When ScIrAl₂ intermetallic (Cmcm) is calculated with DFT (r2SCAN) (remark: metallic, and in good metals electrons carry most of the heat), the Pugh's ratio B/G is 2.36, the longitudinal sound velocity v_L is 5.22 km s⁻¹, the speed of sound (transverse waves) is 2.72 km s⁻¹, the v_m is 3.04 km s⁻¹, the Debye temperature θ_D is 351 K and the minimum lattice thermal conductivity κ_min is 0.89 W/(m·K).
When barium calcium lanthanum telluride (BaCaLa₂Te₄) (P2/m) is calculated with r2SCAN+rVV10 (remark: metallic, and in good metals electrons carry most of the heat), the Pugh's ratio B/G is 1.90, the longitudinal sound velocity v_L is 3.76 km s⁻¹, the speed of sound (transverse waves) is 2.09 km s⁻¹, the v_m is 2.33 km s⁻¹, the Debye temperature θ_D is 211 K and the minimum lattice thermal conductivity κ_min is 0.41 W/(m·K).
When ZrZn₂Al intermetallic (P4/mmm) is calculated with DFT (r2SCAN) (remark: metallic, and in good metals electrons carry most of the heat), the Pugh's ratio B/G is 1.42, the longitudinal sound velocity v_L is 5.83 km s⁻¹, the speed of sound (transverse waves) is 3.52 km s⁻¹, the v_m is 3.89 km s⁻¹, the Debye temperature θ_D is 455 K and the minimum lattice thermal conductivity κ_min is 1.1 W/(m·K).
We ran DFT (r2SCAN) on Mg₂Cu₆Al₅ intermetallic (Pm3̄) (remark: metallic, and in good metals electrons carry most of the heat) and found that its Pugh's ratio B/G is 1.65, its longitudinal sound velocity v_L is 6.31 km s⁻¹, its speed of sound (transverse waves) is 3.65 km s⁻¹, its v_m is 4.05 km s⁻¹, its Debye temperature θ_D is 499 K and its minimum lattice thermal conductivity κ_min is 1.3 W/(m·K).
We ran DFT (r2SCAN) on KAlO2 (Fd-3m) and found that its Pugh's ratio B/G is 2.43, its longitudinal sound velocity v_L is 7.76 km s⁻¹, its speed of sound (transverse waves) is 4.00 km s⁻¹, its v_m is 4.48 km s⁻¹, its Debye temperature θ_D is 531 K and its minimum lattice thermal conductivity κ_min is 1.4 W/(m·K).
When barium copper zinc phosphide (BaCu₅ZnP₂) (P4/mmm) is calculated with DFT (r2SCAN) (remark: metallic, and in good metals electrons carry most of the heat), the Pugh's ratio B/G is 2.38, the longitudinal sound velocity v_L is 4.46 km s⁻¹, the speed of sound (transverse waves) is 2.32 km s⁻¹, the v_m is 2.59 km s⁻¹, the Debye temperature θ_D is 305 K and the minimum lattice thermal conductivity κ_min is 0.79 W/(m·K).
We ran r2SCAN+U on Mo₂O₃F (Cmcm) (remark: metallic, and in good metals electrons carry most of the heat) and found that its Pugh's ratio B/G is 2.84, its longitudinal sound velocity v_L is 6.99 km s⁻¹, its speed of sound (transverse waves) is 3.42 km s⁻¹, its v_m is 3.84 km s⁻¹, its Debye temperature θ_D is 496 K and its minimum lattice thermal conductivity κ_min is 1.4 W/(m·K).
When Ag2CrF5 (Immm) is calculated with r2SCAN+U, the Pugh's ratio B/G is 3.08, the longitudinal sound velocity v_L is 4.24 km s⁻¹, the speed of sound (transverse waves) is 2.02 km s⁻¹, the v_m is 2.27 km s⁻¹, the Debye temperature θ_D is 284 K and the minimum lattice thermal conductivity κ_min is 0.81 W/(m·K).
We ran DFT (r2SCAN) on Sc3IrSi3 (Pnma) (remark: metallic, and in good metals electrons carry most of the heat) and found that its Pugh's ratio B/G is 1.55, its longitudinal sound velocity v_L is 6.62 km s⁻¹, its speed of sound (transverse waves) is 3.90 km s⁻¹, its v_m is 4.32 km s⁻¹, its Debye temperature θ_D is 500 K and its minimum lattice thermal conductivity κ_min is 1.2 W/(m·K).
We ran DFT (r2SCAN) on Ni₂Pt₄Cu₃ intermetallic (C2/m) (remark: metallic, and in good metals electrons carry most of the heat) and found that its Pugh's ratio B/G is 2.90, its longitudinal sound velocity v_L is 4.50 km s⁻¹, its speed of sound (transverse waves) is 2.19 km s⁻¹, its v_m is 2.46 km s⁻¹, its Debye temperature θ_D is 310 K and its minimum lattice thermal conductivity κ_min is 0.89 W/(m·K).
When CrPd5P (P4/mmm) is calculated with DFT (r2SCAN) (remark: metallic, and in good metals electrons carry most of the heat), the Pugh's ratio B/G is 2.83, the longitudinal sound velocity v_L is 5.07 km s⁻¹, the speed of sound (transverse waves) is 2.49 km s⁻¹, the v_m is 2.79 km s⁻¹, the Debye temperature θ_D is 338 K and the minimum lattice thermal conductivity κ_min is 0.92 W/(m·K).
We ran r2SCAN+U on aluminum vanadium tungsten oxide (AlVW₂O₈) (P2/c) and found that its Pugh's ratio B/G is 2.20, its longitudinal sound velocity v_L is 6.96 km s⁻¹, its speed of sound (transverse waves) is 3.70 km s⁻¹, its v_m is 4.14 km s⁻¹, its Debye temperature θ_D is 564 K and its minimum lattice thermal conductivity κ_min is 1.7 W/(m·K).
When Cu2CdO4 (I41/a) is calculated with DFT (r2SCAN), the Pugh's ratio B/G is 2.65, the longitudinal sound velocity v_L is 5.76 km s⁻¹, the speed of sound (transverse waves) is 2.89 km s⁻¹, the v_m is 3.24 km s⁻¹, the Debye temperature θ_D is 438 K and the minimum lattice thermal conductivity κ_min is 1.3 W/(m·K).
We ran DFT (r2SCAN) on La₃InSn₄ intermetallic (Fmm2) (remark: metallic, and in good metals electrons carry most of the heat) and found that its Pugh's ratio B/G is 1.51, its longitudinal sound velocity v_L is 3.88 km s⁻¹, its speed of sound (transverse waves) is 2.30 km s⁻¹, its v_m is 2.54 km s⁻¹, its Debye temperature θ_D is 245 K and its minimum lattice thermal conductivity κ_min is 0.49 W/(m·K).
We ran DFT (r2SCAN) on titanium gallium germanide (Ti₄GaGe₇) (I4̄m2) (remark: metallic, and in good metals electrons carry most of the heat) and found that its Pugh's ratio B/G is 1.37, its longitudinal sound velocity v_L is 5.92 km s⁻¹, its speed of sound (transverse waves) is 3.60 km s⁻¹, its v_m is 3.98 km s⁻¹, its Debye temperature θ_D is 471 K and its minimum lattice thermal conductivity κ_min is 1.2 W/(m·K).
When Fe₂Rh₅Pt intermetallic (I4/mmm) is calculated with DFT (r2SCAN) (remark: metallic, and in good metals electrons carry most of the heat), the Pugh's ratio B/G is 1.96, the longitudinal sound velocity v_L is 5.78 km s⁻¹, the speed of sound (transverse waves) is 3.18 km s⁻¹, the v_m is 3.55 km s⁻¹, the Debye temperature θ_D is 442 K and the minimum lattice thermal conductivity κ_min is 1.2 W/(m·K).